When monoclinic tantalum trifluoride (#12) is calculated with r2SCAN+rVV10, the volume of the unit cell is 208.3 Å³ and the number of atoms in the cell is 16.
When trigonal NbTiMoO6 (#156) is calculated with rVV10, the unit-cell volume (Z = 1) is 107.2 Å³ and the volume per atom is 11.91 Å³.
We ran r2SCAN+rVV10 on rhombohedral RbTi(CO3)2 (#166) and found that its volume of the unit cell (hexagonal axes) is 375.6 Å³ and its number of atoms in the cell is 30.
We ran DFT-r2SCAN on tetragonal Zr4CoNi (#97) and found that its volume of the conventional unit cell (12 atoms) is 218.8 Å³.
When orthorhombic AgSbF4 (#65) is calculated with DFT-PBEsol, the unit-cell volume (12 atoms) is 206.4 Å³.
When trigonal Ba2SrBi2 (#164) is calculated with MACE-MPA-0 (machine-learned potential), the cell volume (5 atoms) is 231.2 Å³.
When Cu3GaO6 (C2/m) is calculated with DFT-r2SCAN, the volume of the unit cell (20 atoms) is 221.4 Å³.
We ran DFT-HSE06 on CaFePC (P4/nmm) and found that its volume of the unit cell is 120.0 Å³ and its number of atoms in the cell is 8.